Crystal  Symmetry  Method  Remark  Result
ScZr3N  Pm-3m  r2SCAN+rVV10  -  unit-cell volume 94.70 Å³; number of atoms in the cell 5; volume per atom 18.94 Å³
AgAuNi2O4  P63/mmc  PBE+U  -  conventional cell volume 192.0 Å³; number of formula units Z 2
rhombohedral RbNCO  No. 160  r²SCAN  -  volume of the unit cell (hexagonal axes, 12 atoms) 276.0 Å³
tetragonal SrCa₂Pb₄S₇  No. 139  r2SCAN+rVV10  -  unit cell volume (28 atoms) 716.0 Å³
rhombohedral Ca₂Ni₅Zn₁₂  No. 166  r²SCAN  -  cell volume (hexagonal axes, 57 atoms) 831.6 Å³
tetragonal Co₂FeSb₃O₁₂  No. 109  r2SCAN+U  -  conventional cell volume 784.8 Å³; number of atoms in the cell 72
rhombohedral GeSi₇  No. 146  r²SCAN  -  cell volume V (hexagonal axes) 446.8 Å³; number of formula units Z 3
orthorhombic LiTlF₄  No. 18  GGA-PBE  -  unit cell volume 164.9 Å³; number of formula units Z 2
TiHf2Ge6  C222  optPBE-vdW  -  unit cell volume 316.5 Å³; number of atoms in the cell 18
L12 trititanium aluminide  -  r²SCAN  -  unit-cell volume 66.36 Å³; number of atoms in the cell 4
monoclinic Ta₃NbO₁₀  No. 6  PET-OMAD-S+D3(BJ) (machine-learned potential)  -  volume of the unit cell (14 atoms) 191.2 Å³; volume per atom 13.65 Å³
monoclinic BiSb₃S₂Te₄  No. 8  SevenNet-l3i5+D3(BJ) (machine-learned potential)  -  unit cell volume (Z = 2) 578.0 Å³
trigonal Sc₄TiMnCo₆  No. 164  r²SCAN  doubtful  volume of the unit cell (Z = 1) 174.8 Å³
monoclinic Ti₈C₂N₃  No. 12  GFN1-xTB (tight binding)  -  volume of the conventional unit cell (26 atoms) 298.9 Å³; volume per atom 11.50 Å³
Ti2VC3  Immm  r²SCAN  -  cell volume V 116.2 Å³; number of formula units Z 2
orthorhombic calcium manganate  No. 62  revPBE  not the ground state  conventional cell volume (20 atoms) 216.8 Å³
BaMg2AgSi  I4mm  GGA-PBEsol  -  cell volume V 244.1 Å³; number of formula units Z 2
CsRbV2N4  F-43m  r²SCAN  -  unit cell volume 569.5 Å³; number of formula units Z 4; volume per atom 17.80 Å³
Cs2PbSnI6  P4/mmm  GGA-PBE  -  cell volume 513.8 Å³; number of formula units Z 1
orthorhombic HfTiV₂O₈  No. 65  r²SCAN  -  unit cell volume (24 atoms) 255.0 Å³
monoclinic Pb₄Se₃S₅  No. 8  PET-OMat-S (machine-learned potential)  -  volume of the unit cell 678.8 Å³; number of formula units Z 2
tetragonal LaMg₂PtGa  No. 107  r²SCAN  -  cell volume V (10 atoms) 221.4 Å³
WNi2Zn3  P4/mmm  r2SCAN+rVV10  -  conventional cell volume 74.94 Å³; number of atoms in the cell 6
monoclinic InAlCl₆  No. 5  rev-vdW-DF2  -  unit cell volume 389.3 Å³; number of formula units Z 2